Ge3Si3N8 (R3, No. 146) was studied in PET-OMat-S (machine-learned potential), where its volume of the conventional unit cell (hexagonal axes) equals 448.4 Å³ and its number of formula units Z equals 3.
EuPtGe (P213, No. 198) was studied in DFT (PBEsol), where its volume of the conventional unit cell equals 270.3 Å³, its number of atoms in the cell equals 12 and its volume per atom equals 22.53 Å³.